Simulation summary

## VTcCl6 (C2)
r²SCAN+rVV10 results
density: 3.39 g/cm³
energy above competing phases: -39 meV/atom
cohesive energy: 3.81 eV/atom

## K3Li2AuTe3 (P6_3/mmc)
PBE results
density: 4.08 g/cm³
energy above competing phases: 29 meV/atom
cohesive energy: 2.71 eV/atom
states at Fermi level: 0.012 per eV per atom

## Ag3Fe2O5 (C2/m)
r²SCAN+U results
density: 6.67 g/cm³
energy above competing phases: 27 meV/atom

## Mn3PtC (P4/mmm)
r2SCAN results
density: 9.74 g/cm³
energy above competing phases: 129 meV/atom
cohesive energy: 4.84 eV/atom
states at Fermi level: 0.20 per eV per atom

## BeTa2O6 (P4_2/mnm)
r2SCAN results
density: 8.30 g/cm³
energy above competing phases: 181 meV/atom
cohesive energy: 6.97 eV/atom

## Ba2FeOsO6 (Fm-3m)
r2SCAN results
density: 7.88 g/cm³
cohesive energy: 5.60 eV/atom

## CsLiHgS2 (I-4m2)
r²SCAN+rVV10 results
density: 5.32 g/cm³
energy above competing phases: 8 meV/atom
cohesive energy: 2.92 eV/atom

## Rb3Mn2Cl7 (I4/mmm)
r²SCAN+rVV10 results
density: 3.15 g/cm³
energy above competing phases: -2 meV/atom
cohesive energy: 3.59 eV/atom
lab value: density 3.01 g/cm³ (Sr3Ti2O7 type, immersion)

## Hf3Ni4Be2Si2 (Immm)
r2SCAN results
density: 9.67 g/cm³
cohesive energy: 5.59 eV/atom
states at Fermi level: 0.43 per eV per atom

## YCdSn (P6_3/mmc)
r2SCAN results
density: 6.90 g/cm³
cohesive energy: 3.39 eV/atom
states at Fermi level: 0.17 per eV per atom

## LiSbSe2 (Fd-3m)
r2SCAN results
density: 5.12 g/cm³
energy above competing phases: 19 meV/atom
cohesive energy: 2.99 eV/atom

## PaIr3B2 (P6/mmm)
r2SCAN results
density: 16.92 g/cm³
energy above competing phases: -38 meV/atom
cohesive energy: 7.37 eV/atom
states at Fermi level: 0.27 per eV per atom

## La3Mn2Al3O12 (R3)
r2SCAN results
density: 6.21 g/cm³
energy above competing phases: 58 meV/atom
cohesive energy: 6.34 eV/atom

## ThIrSb (F-43m)
r2SCAN results
density: 11.86 g/cm³
cohesive energy: 6.26 eV/atom

## Li3Mn7Cu3P7 (Cm)
r2SCAN results
density: 4.14 g/cm³
cohesive energy: 3.68 eV/atom
states at Fermi level: 0.226 per eV per atom

## Gd2Pd4PtHg (Pmmm)
r2SCAN results
density: 12.92 g/cm³
energy above competing phases: 10 meV/atom
cohesive energy: 4.64 eV/atom
states at Fermi level: 0.19 per eV per atom

## Ba2Au3P2I (R-3m)
PBE results
density: 7.59 g/cm³
energy above competing phases: 18 meV/atom
cohesive energy: 3.52 eV/atom

## TlCrF4 (P4/mmm)
r2SCAN results
density: 5.94 g/cm³
cohesive energy: 4.25 eV/atom

## YScIr (Pnma)
r2SCAN results
density: 8.21 g/cm³
energy above competing phases: -34 meV/atom
cohesive energy: 5.94 eV/atom
states at Fermi level: 0.78 per eV per atom

## LuTaO4 (I4_1/a)
r2SCAN results
density: 9.80 g/cm³
energy above competing phases: 14 meV/atom
cohesive energy: 7.45 eV/atom
lab value: LuTaO4 (phase not stated): density 9.75 g/cm³

## K2BeSnTe4 (I-42m)
r²SCAN+rVV10 results
density: 4.70 g/cm³
energy above competing phases: 26 meV/atom
cohesive energy: 3.12 eV/atom

## ArZrCl3 (P6_3/mmc)
r²SCAN+rVV10 results
density: 2.83 g/cm³
energy above competing phases: 11 meV/atom
cohesive energy: 3.69 eV/atom
states at Fermi level: 0.08 per eV per atom

## Ti2Ru3RhSi2 (Pn-3m)
r2SCAN results
density: 8.68 g/cm³
cohesive energy: 6.30 eV/atom
states at Fermi level: 0.30 per eV per atom

## NiPtP4 (P21/c)
r2SCAN results
density: 7.15 g/cm³
energy above competing phases: 29 meV/atom
cohesive energy: 4.57 eV/atom